First-principles data

CrCl2 (chromous chloride) (space group Pnnm); MACE-MPA-0 (a learned potential that was trained on PBE), at its own relaxed structure and not DFT's; conventional cell volume (6 atoms): 157.6 Å³
Ir2Ni (space group P-3m1); PBEsol; cell volume V (3 atoms): 39.09 Å³; volume per atom: 13.03 Å³
W3CrCN3 (space group P3m1); PET-OMat-S (machine-learned potential); cell volume (Z = 1): 79.25 Å³
Al2Ga5As3Sb4 (space group R3m); r2SCAN; volume of the unit cell (hexagonal axes, Z = 3): 1105 Å³
hexagonal close-packed tin; PBEsol; volume of the unit cell: 52.53 Å³; number of atoms in the cell: 2
bcc iron; LDA; unit cell volume: 20.94 Å³; number of atoms in the cell: 2
SnY (space group P2_1/m); r²SCAN+SOC; cell volume (4 atoms): 110.1 Å³; volume per atom: 27.52 Å³
RuCaSr2O6 (space group I4/m); MACE-MPA-0 (machine-learned potential); volume of the unit cell (Z = 2): 282.0 Å³
ZnPo (space group F-43m); r²SCAN+rVV10; volume of the conventional unit cell: 248.6 Å³; number of formula units Z: 4
InIr2Y (space group P6_3/mmc); PBEsol; cell volume V: 153.1 Å³; number of formula units Z: 2
Ga2MoTi3 (space group P2/m); HSE06; unit-cell volume: 93.09 Å³; number of atoms in the cell: 6
Sn2AuPdNi2 (space group P4/nmm); PET-OMat-S (machine-learned potential); unit cell volume (Z = 2): 205.8 Å³; volume per atom: 17.15 Å³